Zr2Mo (space group C2/m)
functional: r2SCAN
ħω_p: 4.42 eV
rms band velocity at the Fermi level: 3.76 ×10⁵ m/s
λ × ρ0: 10.3 ×10⁻¹⁶ Ω m²
lowest free-carrier plasma energy: 3.48 eV
largest principal plasma frequency: 4.85 eV
product of resistivity and electron mean free path along the most favourable axis: 8.56 ×10⁻¹⁶ Ω m²

PdPtIn2 (space group Fm-3m), on the lattice of PdNiIn2
functional: r2SCAN
remark: without LO-TO splitting
highest optical phonon frequency at Γ: 168 cm^-1

aragonite-type LaBO3(011)/orthorhombic SiS2(100) heterointerface
functional: r²SCAN+rVV10 with HSE06 band edges
valence band step from SiS2 to LaBO3: 1.22 eV
conduction band step from SiS2 to LaBO3: 4.08 eV

HfZr4C4 (space group C2/c)
functional: r2SCAN
formation enthalpy: -0.97 eV atom⁻¹

ScRhCu2 (space group P4mm)
functional: r2SCAN
theoretical density: 8.00 g/cc
decomposition energy ΔEd (compound minus competing phases): 131 meV atom⁻¹
E_coh per atom: 4.72 eV atom⁻¹
DOS(EF): 0.43 per eV per atom

Zr6TiIn (space group P4/mmm)
functional: r2SCAN
shear modulus G: 39.0 GPa
Young's modulus (Y): 103 GPa
lateral contraction ratio ν: 0.32
theoretical density: 6.63 g/cc
bulk modulus of elasticity: 96.0 GPa
universal elastic anisotropy index: 1.4

CuY2ScN (space group P4/mmm)
functional: PET-OMAD-S (machine-learned potential)
formation enthalpy: -0.80 eV atom⁻¹

C8H24FeGe4N2S10 (space group I-4)
functional: r²SCAN+rVV10
hull distance: 60 meV atom⁻¹
E_coh per atom: 3.92 eV atom⁻¹
theoretical density: 2.18 g/cc

amorphous Zr55Hf45 oxide
functional: r²SCAN with HSE06's shift
remark: a learned potential made the glass
calculated Tauc bandgap Eg: 5.144 eV
n at 633 nm: 2.131

ZrTi4S8 (space group R-3m)
functional: r2SCAN
elastic stiffness C11: 161 GPa
elastic stiffness C12: 35.3 GPa
elastic stiffness C13: 44.4 GPa
elastic stiffness C33: 119 GPa
elastic stiffness C44: 52.3 GPa
elastic stiffness C14: -15.6 GPa

In3Ta2O6 (space group C2/m)
functional: r²SCAN+rVV10, for the best-conducting or the mean polarisation
lowest plasmon resonance energy (max-conductivity or avg. polarization): 3.68 eV

costibite (CoSbS)
functional: r²SCAN + SOC
remark: The undoped crystal's own electrons and holes change the coefficient by 10 μV/K or more up to 10²⁰ per cm³ at 300 K, up to 10²⁰ at 600 K and up to 10²⁰ at 900 K, and the second set's often at heavier doping and lower temperature too. Those values, of which some even have their sign reversed, hang on the overlap, and on giving electrons and holes the same relaxation time. r2SCAN can close a real gap. HSE06 gives these bands a gap of 0.58 eV
Seebeck coefficient along c at zero doping and T = 300 K: -5 μV K⁻¹
Seebeck coefficient along c at zero doping and T = 600 K: -11 μV K⁻¹
Seebeck coefficient along c at zero doping and T = 900 K: -19 μV K⁻¹

YCo2Sn2 (space group P21/m)
functional: r2SCAN
largest sphere-integrated spin magnetic moment: 1.63 μ_B

SrSiS3 (space group C2/m)
functional: r2SCAN
DOS effective mass md* of the conduction band: 1.6 m0
effective conduction band density of states (300 K): 5.2e+19 cm⁻³
CB1–CB2 separation: 0.15 eV
effective mass of holes: 1.4 m0
mh* (DOS): 1.7 m0
effective density of states in the valence band at room temperature: 5.7e+19 cm⁻³

NaUF5 (space group P21/c)
functional: r²SCAN+U
Vzz at the Na nucleus: 1.24 ×10²¹ V/m²
electric field gradient asymmetry η at the sodium nucleus: 0.40
absolute value of the nuclear quadrupole coupling constant of sodium: 3.12 MHz
highest zero-field quadrupole resonance frequency of the Na nuclei: 1.60 MHz

Sc2Te3 (space group Fddd), point defect Al_Sc, Wyckoff position 16g (0.12, 0.12, 0.04), chemical potential limit giving the lowest defect formation energy
functional: r²SCAN+rVV10 with HSE06 band edges
ΔEf(q = 0) with the Fermi energy at the VBM: 0.51 eV

Sr4V3O10 (space group I4/mmm)
functional: r2SCAN
remark: the magnetic order is undecided
max. atomic moment: 0.86 μ_B
magnitude of the spin polarization at the Fermi level: 98 %

CaC2As2 (space group P-1)
functional: r2SCAN
formation enthalpy: -0.46 eV atom⁻¹

In2TeSe2 (space group I41md), Se vacancy
functional: r²SCAN+rVV10 with HSE06 band edges
emission FWHM at room temperature for hole capture in charge state -1: 0.39 eV

amorphous Al51Si29Ca20 oxide
functional: r²SCAN+rVV10
remark: a learned potential made the glass
harmonic heat capacity at 500 K: 0.959 J/g·K
harmonic heat capacity at 600 K: 1.01 J/g·K

In3AlO6 (space group R-3), N on O's site, site 18f at 0.02 0.2 0.4
functional: r²SCAN with HSE06 band edges
emission FWHM at room temperature for hole capture in charge state -1: 0.55 eV

defect chalcopyrite CdGa2Se4
functional: a search for surface states (r²SCAN+rVV10)
remark: may differ on a face or cut of like energy
calculated Eg(surface, semilocal): 1.29 eV

La2NiPdCu (space group P21/m)
functional: r2SCAN
Im ε_inter at ħω = 0.5 eV: 75
Im ε_inter at ħω = 0.75 eV: 51
Im ε_inter at ħω = 1 eV: 33
Im ε_inter at ħω = 1.25 eV: 26
Im ε_inter at ħω = 1.5 eV: 22
Im ε_inter at ħω = 2 eV: 17

Rb2Ag2F5 (space group P4/mmm)
functional: r2SCAN
net magnetic moment μ: 0.03 μ_B/atom

Ca2ZrSnO6 (space group R3)
functional: r2SCAN
elastic stiffness C15: -1.5 GPa

RbAg2ZnF8 (space group P-1)
functional: HSE06
maximum absolute site-projected moment within Ag spheres: 0.32 μ_B

Cs2PtCl2Br2 (space group Pmm2)
functional: PBEsol
remark: without LO-TO splitting
highest optical phonon frequency at Γ: 314 cm^-1

Ba4Sb6O19 (space group I23), C on O's site, site 24f at 0.02 0.29 0.66
functional: r²SCAN with HSE06 band edges
zero-phonon energy for hole capture at a centre of charge +1: 1.44 eV

MgSnO3 (space group Cmcm)
functional: MS0
strong optical absorption onset E_onset at 10 μm⁻¹: 4.311 eV
spectral reflectance at 589 nm: 11.24 %
n(589 nm): 2.009
extinction coefficient at 589 nm: 0.000
n(193 nm): 2.154
extinction coefficient at 193 nm: 0.499

Gd15GaAl4 (space group R3)
functional: PBE+U
a: 11.85 Å
length of lattice vector c: 14.26 Å

Hf2CS MAX phase (space group P63/mmc)
functional: r2SCAN
formation enthalpy: -1.49 eV atom⁻¹

Pd5AuGe (space group P4/mmm)
functional: r2SCAN
absorption cross section per particle volume (C_abs/V) for a small sphere immersed in water, 400 to 700 nm: 19 μm²/μm³
absorption cross section per particle volume (C_abs/V) for a small sphere immersed in water, 700 to 1350 nm: 5.1 μm²/μm³